compound	space group	functional	result
half-Heusler MgAuSn	-	PBE	unit cell volume (12 atoms) 276.3 Å³
TiTaSi2	Pmm2	LDA	cell volume (Z = 1) 59.21 Å³
In6Sn	C2/m	PBEsol	unit cell volume 360.7 Å³; number of formula units Z 2; volume per atom 25.76 Å³
Sc2BiSbO8	Immm	PBEsol	unit cell volume (Z = 2) 296.1 Å³